| Formula | Functional | Interfacial distance [Å] |
|---|---|---|
| La₂O₃(0001) with a Ti(0001) overlayer | r²SCAN+rVV10 | 1.19 |
| rutile-type TiO₂(100) with an Au(111) overlayer | r²SCAN+rVV10 | 2.68 |